We ran r2SCAN meta-GGA on Y2Ni3RhSi4 (space group P-4m2) and found that its bare plasma frequency ω_pl is 4.38 eV, its rms Fermi velocity ⟨v_F²⟩^(1/2) is 4.90 ×10⁵ m/s, its ρλ is 13.4 ×10⁻¹⁶ Ω m², its plasma frequency along the direction where it is lowest is 3.69 eV, its largest intraband plasma frequency is 4.69 eV and its product of resistivity and electron mean free path along the most favourable axis is 11.5 ×10⁻¹⁶ Ω m².
When GdSi2 (space group I41/amd) is calculated with r2SCAN meta-GGA, the bare plasma frequency ω_pl is 4.61 eV, the rms Fermi velocity ⟨v_F²⟩^(1/2) is 5.87 ×10⁵ m/s, the ρλ is 14.4 ×10⁻¹⁶ Ω m², the plasma frequency along the direction where it is lowest is 4.32 eV, the largest intraband plasma frequency is 5.14 eV and the product of resistivity and electron mean free path along the most favourable axis is 11.8 ×10⁻¹⁶ Ω m².
We ran r2SCAN meta-GGA on Ta2NbPt3 (space group Pmma, no. 51) and found that its bare plasma frequency ω_pl is 4.81 eV, its rms Fermi velocity ⟨v_F²⟩^(1/2) is 5.61 ×10⁵ m/s, its ρλ is 12.7 ×10⁻¹⁶ Ω m², its plasma frequency along the direction where it is lowest is 3.25 eV, its largest intraband plasma frequency is 6.45 eV and its product of resistivity and electron mean free path along the most favourable axis is 7.74 ×10⁻¹⁶ Ω m².
We ran r2SCAN meta-GGA on Sr2IrAuAl4 (space group Amm2) and found that its bare plasma frequency ω_pl is 3.75 eV, its rms Fermi velocity ⟨v_F²⟩^(1/2) is 5.39 ×10⁵ m/s, its ρλ is 20.0 ×10⁻¹⁶ Ω m², its plasma frequency along the direction where it is lowest is 3.06 eV, its largest intraband plasma frequency is 4.52 eV and its product of resistivity and electron mean free path along the most favourable axis is 14.8 ×10⁻¹⁶ Ω m².
We ran r2SCAN meta-GGA on MnNiP (space group P-62m, no. 189) and found that its bare plasma frequency ω_pl is 1.87 eV, its rms Fermi velocity ⟨v_F²⟩^(1/2) is 2.50 ×10⁵ m/s, its ρλ is 37.5 ×10⁻¹⁶ Ω m², its plasma frequency along the direction where it is lowest is 1.59 eV, its largest intraband plasma frequency is 2.00 eV and its product of resistivity and electron mean free path along the most favourable axis is 33.1 ×10⁻¹⁶ Ω m².
We ran r2SCAN meta-GGA on NbV2Pd8 (space group C2/m, no. 12) and found that its bare plasma frequency ω_pl is 2.01 eV, its rms Fermi velocity ⟨v_F²⟩^(1/2) is 1.78 ×10⁵ m/s, its ρλ is 24.1 ×10⁻¹⁶ Ω m², its plasma frequency along the direction where it is lowest is 1.88 eV, its largest intraband plasma frequency is 2.20 eV and its product of resistivity and electron mean free path along the most favourable axis is 20.5 ×10⁻¹⁶ Ω m².
When Cu3AsSe2S2 (space group Fmm2, no. 42) is calculated with r2SCAN meta-GGA, the bare plasma frequency ω_pl is 1.30 eV, the rms Fermi velocity ⟨v_F²⟩^(1/2) is 2.90 ×10⁵ m/s, the ρλ is 88.6 ×10⁻¹⁶ Ω m², the plasma frequency along the direction where it is lowest is 1.23 eV, the largest intraband plasma frequency is 1.40 eV and the product of resistivity and electron mean free path along the most favourable axis is 77.0 ×10⁻¹⁶ Ω m².
When La4Sb2PSe (space group P2/m) is calculated with r2SCAN+rVV10, the bare plasma frequency ω_pl is 3.15 eV, the rms Fermi velocity ⟨v_F²⟩^(1/2) is 6.45 ×10⁵ m/s, the ρλ is 32.1 ×10⁻¹⁶ Ω m², the plasma frequency along the direction where it is lowest is 3.10 eV, the largest intraband plasma frequency is 3.19 eV and the product of resistivity and electron mean free path along the most favourable axis is 31.4 ×10⁻¹⁶ Ω m².
We ran r2SCAN meta-GGA on Y4AuC2Sb (space group P-6m2, no. 187) and found that its bare plasma frequency ω_pl is 3.38 eV, its rms Fermi velocity ⟨v_F²⟩^(1/2) is 4.77 ×10⁵ m/s, its ρλ is 24.6 ×10⁻¹⁶ Ω m², its plasma frequency along the direction where it is lowest is 1.02 eV, its largest intraband plasma frequency is 4.07 eV and its product of resistivity and electron mean free path along the most favourable axis is 17.6 ×10⁻¹⁶ Ω m².
When HfZrZn2Ga2 (space group P-3m1, no. 164) is calculated with r2SCAN meta-GGA, the bare plasma frequency ω_pl is 4.16 eV, the rms Fermi velocity ⟨v_F²⟩^(1/2) is 5.72 ×10⁵ m/s, the ρλ is 17.4 ×10⁻¹⁶ Ω m², the plasma frequency along the direction where it is lowest is 3.17 eV, the largest intraband plasma frequency is 5.64 eV and the product of resistivity and electron mean free path along the most favourable axis is 10.6 ×10⁻¹⁶ Ω m².
When AgPdF5 (space group Immm, no. 71) is calculated with r2SCAN meta-GGA, the bare plasma frequency ω_pl is 2.89 eV, the rms Fermi velocity ⟨v_F²⟩^(1/2) is 4.37 ×10⁵ m/s, the ρλ is 29.6 ×10⁻¹⁶ Ω m², the plasma frequency along the direction where it is lowest is 1.07 eV, the largest intraband plasma frequency is 3.54 eV and the product of resistivity and electron mean free path along the most favourable axis is 20.6 ×10⁻¹⁶ Ω m².
We ran r2SCAN meta-GGA on Pd12Cu3In (space group P4/mmm) and found that its bare plasma frequency ω_pl is 5.24 eV, its rms Fermi velocity ⟨v_F²⟩^(1/2) is 3.80 ×10⁵ m/s, its ρλ is 8.56 ×10⁻¹⁶ Ω m², its plasma frequency along the direction where it is lowest is 5.05 eV, its largest intraband plasma frequency is 5.33 eV and its product of resistivity and electron mean free path along the most favourable axis is 8.10 ×10⁻¹⁶ Ω m².
When Zr6Mn2Au (space group Immm, no. 71) is calculated with r2SCAN meta-GGA, the bare plasma frequency ω_pl is 1.86 eV, the rms Fermi velocity ⟨v_F²⟩^(1/2) is 1.79 ×10⁵ m/s, the ρλ is 27.5 ×10⁻¹⁶ Ω m², the plasma frequency along the direction where it is lowest is 1.63 eV, the largest intraband plasma frequency is 2.11 eV and the product of resistivity and electron mean free path along the most favourable axis is 22.0 ×10⁻¹⁶ Ω m².
When YHf4Zn5 (space group P4/mmm, no. 123) is calculated with r2SCAN meta-GGA, the bare plasma frequency ω_pl is 2.43 eV, the rms Fermi velocity ⟨v_F²⟩^(1/2) is 3.39 ×10⁵ m/s, the ρλ is 31.1 ×10⁻¹⁶ Ω m², the plasma frequency along the direction where it is lowest is 1.43 eV, the largest intraband plasma frequency is 2.80 eV and the product of resistivity and electron mean free path along the most favourable axis is 23.4 ×10⁻¹⁶ Ω m².
When BaPt4Zn9 (space group I4/mcm, no. 140) is calculated with r2SCAN meta-GGA, the bare plasma frequency ω_pl is 4.10 eV, the rms Fermi velocity ⟨v_F²⟩^(1/2) is 5.06 ×10⁵ m/s, the ρλ is 16.1 ×10⁻¹⁶ Ω m², the plasma frequency along the direction where it is lowest is 4.03 eV, the largest intraband plasma frequency is 4.24 eV and the product of resistivity and electron mean free path along the most favourable axis is 14.3 ×10⁻¹⁶ Ω m².
When rubidium (space group I4/mmm, no. 139) is calculated with r2SCAN meta-GGA, the bare plasma frequency ω_pl is 3.82 eV, the rms Fermi velocity ⟨v_F²⟩^(1/2) is 7.87 ×10⁵ m/s and the ρλ is 26.4 ×10⁻¹⁶ Ω m². Measurements on Rb (Im-3m) find a plasma energy of 3.65 eV (from optical plasma edge, core polarisation neglected).
We ran r2SCAN meta-GGA on LaRh2In5 (space group Immm, no. 71) and found that its bare plasma frequency ω_pl is 4.19 eV, its rms Fermi velocity ⟨v_F²⟩^(1/2) is 5.82 ×10⁵ m/s, its ρλ is 17.5 ×10⁻¹⁶ Ω m², its plasma frequency along the direction where it is lowest is 3.46 eV, its largest intraband plasma frequency is 4.60 eV and its product of resistivity and electron mean free path along the most favourable axis is 14.9 ×10⁻¹⁶ Ω m².
We ran r2SCAN meta-GGA on Hf2TiNi2Pd2As4 (space group Pm, no. 6) and found that its bare plasma frequency ω_pl is 0.80 eV, its rms Fermi velocity ⟨v_F²⟩^(1/2) is 2.28 ×10⁵ m/s, its ρλ is 186 ×10⁻¹⁶ Ω m², its plasma frequency along the direction where it is lowest is 0.61 eV, its largest intraband plasma frequency is 1.02 eV and its product of resistivity and electron mean free path along the most favourable axis is 117 ×10⁻¹⁶ Ω m².
We ran r2SCAN meta-GGA on Sr3Pd4Si4 (space group Immm) and found that its bare plasma frequency ω_pl is 3.87 eV, its rms Fermi velocity ⟨v_F²⟩^(1/2) is 5.19 ×10⁵ m/s, its ρλ is 18.1 ×10⁻¹⁶ Ω m², its plasma frequency along the direction where it is lowest is 2.45 eV, its largest intraband plasma frequency is 4.77 eV and its product of resistivity and electron mean free path along the most favourable axis is 12.7 ×10⁻¹⁶ Ω m².
We ran r2SCAN meta-GGA on Hf2Pd2Cu2InGa (space group P-4m2, no. 115) and found that its bare plasma frequency ω_pl is 4.09 eV, its rms Fermi velocity ⟨v_F²⟩^(1/2) is 5.56 ×10⁵ m/s, its ρλ is 17.0 ×10⁻¹⁶ Ω m², its plasma frequency along the direction where it is lowest is 3.84 eV, its largest intraband plasma frequency is 4.21 eV and its product of resistivity and electron mean free path along the most favourable axis is 16.1 ×10⁻¹⁶ Ω m².
When La2Mg4RuCu (space group Amm2, no. 38) is calculated with r2SCAN meta-GGA, the bare plasma frequency ω_pl is 3.06 eV, the rms Fermi velocity ⟨v_F²⟩^(1/2) is 3.32 ×10⁵ m/s, the ρλ is 19.4 ×10⁻¹⁶ Ω m², the plasma frequency along the direction where it is lowest is 2.29 eV, the largest intraband plasma frequency is 3.75 eV and the product of resistivity and electron mean free path along the most favourable axis is 13.4 ×10⁻¹⁶ Ω m².
We ran r2SCAN meta-GGA on Tb3Ni13B2 (space group P6/mmm, no. 191) and found that its bare plasma frequency ω_pl is 2.57 eV, its rms Fermi velocity ⟨v_F²⟩^(1/2) is 2.50 ×10⁵ m/s, its ρλ is 20.7 ×10⁻¹⁶ Ω m², its plasma frequency along the direction where it is lowest is 2.49 eV, its largest intraband plasma frequency is 2.60 eV and its product of resistivity and electron mean free path along the most favourable axis is 20.4 ×10⁻¹⁶ Ω m².
When Zr5SnSb3 (space group P63/mcm) is calculated with r2SCAN meta-GGA, the bare plasma frequency ω_pl is 2.89 eV, the rms Fermi velocity ⟨v_F²⟩^(1/2) is 3.29 ×10⁵ m/s, the ρλ is 21.8 ×10⁻¹⁶ Ω m², the plasma frequency along the direction where it is lowest is 2.66 eV, the largest intraband plasma frequency is 3.31 eV and the product of resistivity and electron mean free path along the most favourable axis is 19.2 ×10⁻¹⁶ Ω m².
We ran r2SCAN+rVV10 on Y2Bi (space group I4/mmm) and found that its bare plasma frequency ω_pl is 2.84 eV, its rms Fermi velocity ⟨v_F²⟩^(1/2) is 3.38 ×10⁵ m/s, its ρλ is 22.5 ×10⁻¹⁶ Ω m², its plasma frequency along the direction where it is lowest is 2.11 eV, its largest intraband plasma frequency is 3.14 eV and its product of resistivity and electron mean free path along the most favourable axis is 19.2 ×10⁻¹⁶ Ω m².